Task: estimate the r²SCAN+rVV10 with HSE06 band edges result for orthorhombic RuSb2(010) deposited on tetragonal SnO2(101), lattice match 3.
Answer: VBO (RuSb2 relative to SnO2) 1.90 eV and CBO (RuSb2 relative to SnO2) -0.428 eV